According to r2SCAN+SOC, cubic Rb$_{4}$PbMg$_{3}$F$_{12}$ [Im$\bar{3}$m, no. 229] has a valence spin splitting of 0.00 meV, a valence spin splitting coefficient α of 0.00 eV Å, a conduction spin splitting of 0.00 meV and a conduction spin splitting coefficient α of 0.00 eV Å. According to r2SCAN+SOC, beta-sodium gallate has a valence spin splitting of 0.00 meV and a conduction spin splitting of 0.00 meV. At the r2SCAN+SOC level, monoclinic In$_{2}$Sn$_{2}$S$_{5}$ [C2/m, no. 12] shows a valence spin splitting of 0.00 meV, a valence spin splitting coefficient α of 0.00 eV Å, a conduction spin splitting of 0.00 meV and a conduction spin splitting coefficient α of 0.00 eV Å. At the r2SCAN+SOC level, cubic Ba$_{4}$SiAs$_{4}$ [P$\bar{4}$3n, no. 218] shows a valence spin splitting of 0.00 meV and a conduction spin splitting of 0.00 meV. At the r2SCAN+SOC level, tetragonal sodium niobate [P4/mbm, no. 127] shows a valence spin splitting of 0.00 meV, a valence spin splitting coefficient α of 0.00 eV Å, a conduction spin splitting of 0.00 meV and a conduction spin splitting coefficient α of 0.00 eV Å. According to r2SCAN+SOC, BaP [C2/m] has a valence spin splitting of 0.00 meV, a valence spin splitting coefficient α of 0.00 eV Å, a conduction spin splitting of 0.00 meV and a conduction spin splitting coefficient α of 0.00 eV Å. At the r2SCAN+SOC level, CeSe₂Br₂ [C2/m] shows a valence spin splitting of 0.00 meV, a valence spin splitting coefficient α of 0.00 eV Å, a conduction spin splitting of 0.00 meV and a conduction spin splitting coefficient α of 0.00 eV Å. At the r2SCAN+SOC level, hexagonal Cs$_{2}$W$_{3}$O$_{9}$(TeO$_{3}$) [P6$_{3}$, no. 173] shows a valence spin splitting of 21 meV, a valence spin splitting coefficient α of 0.09 eV Å, a conduction spin splitting of 7 meV and a conduction spin splitting coefficient α of 0.18 eV Å. According to r2SCAN+SOC, orthorhombic GaTeI [Pmn2$_{1}$, no. 31] has a valence spin splitting of 17 meV, a valence spin splitting coefficient α of 0.55 eV Å and a conduction spin splitting of 22 meV. According to r2SCAN+SOC, monoclinic PbInBrF$_{2}$ [P2$_{1}$/m, no. 11] has a valence spin splitting of 0.00 meV, a valence spin splitting coefficient α of 0.00 eV Å, a conduction spin splitting of 0.00 meV and a conduction spin splitting coefficient α of 0.00 eV Å. According to r2SCAN+SOC, orthorhombic Na$_{2}$MoO$_{4}$ (sodium molybdate) [Fddd, no. 70] has a valence spin splitting of 0.00 meV, a valence spin splitting coefficient α of 0.00 eV Å, a conduction spin splitting of 0.00 meV and a conduction spin splitting coefficient α of 0.00 eV Å. At the r2SCAN+SOC level, orthorhombic LiAgHgCl$_{4}$ [Imma, no. 74] shows a valence spin splitting of 0.00 meV, a valence spin splitting coefficient α of 0.00 eV Å, a conduction spin splitting of 0.00 meV and a conduction spin splitting coefficient α of 0.00 eV Å.